Calculated properties

1. MgTlAs in P4/nmm: hybrid DFT (HSE06) computed band gap 0.29 eV
2. NbVRhPt in Pmmm: DFT (r2SCAN) log moment slope with log volume 4.44, hydrostatic bulk modulus 224 GPa